1. MoN (space group P6$_{3}$/mmc), Ge-for-Mo substitution (Ge$_\text{Mo}$) (site 1 of 2), 1/16 substitution: DFT (PBEsol) substitution energy E$_{sub}$ 3.05 eV
2. IrCaNaH$_{6}$ (space group F$\bar{4}$3m): HSE06 hybrid DFT theoretical minimum direct band gap 4.84 eV, theoretical SOC-corrected band gap 4.48 eV, theoretical min. direct gap (incl. SOC) 4.54 eV
3. HfGe4SiN8 (space group R3m): PET-OMat-S (machine-learned potential) (remark: without LO-TO splitting) ω$_{max}$(Γ) 850 cm-1
4. PdNa$_{2}$O$_{3}$ (space group C2/m): r2SCAN meta-GGA average self-force constant of Na 85 N/m, average self-force constant of Pd 521 N/m, average self-force constant of O 194 N/m